Compound  Space group  Theory  Result
AuO  P21/c  r2SCAN+D3(BJ)  unit-cell volume 115.7 Å³; number of atoms in the cell 8
V6InGe  Pm-3  r2SCAN  unit-cell volume (Z = 1) 118.8 Å³
rock-salt SiC  Fm-3m  PBEsol  unit-cell volume (8 atoms) 66.04 Å³
ordered Sr2.5Ca0.5Ga2As4  C2  r2SCAN  unit-cell volume (36 atoms) 955.5 Å³; volume per atom 26.54 Å³
HfNi4Ga3  P4/mmm  PBEsol  unit-cell volume 102.0 Å³; number of formula units Z 1
SnGe3Se4  P-1  rev-vdW-DF2  unit-cell volume 392.5 Å³; number of formula units Z 2
LiSr4B3N6  Im-3m  PET-OMat-S+D3(BJ) (machine-learned potential)  unit-cell volume (Z = 2) 408.2 Å³
PdCu3Ga8  P4/mmm  MS2  unit-cell volume 183.6 Å³; number of formula units Z 1
MgZnTe2  I-42d  r2SCAN  unit-cell volume 498.1 Å³; number of formula units Z 4
Mg3Ir2CuIn3  P-62m  PET-MAD-S 1.6 (machine-learned potential)  unit-cell volume (9 atoms) 160.7 Å³
Rh4Zn3Al  Im-3m  PBEsol  unit-cell volume (Z = 2) 209.9 Å³
Nb2Ru3Co  R-3m  MACE-MPA-0 (machine-learned potential)  unit-cell volume (hexagonal axes) 265.9 Å³; number of formula units Z 3